Within r2SCAN+rVV10 shifted to the HSE06 gap, NH4Au(SCN)2 (C2/c) is found to have a refractive index at long wavelengths of 2.03, an electronic permittivity of 4.12, a refractive index at 589 nm of 2.12, a birefringence at long wavelengths of 0.313, a birefringence at 589 nm of 0.396 and a Abbe number of 15.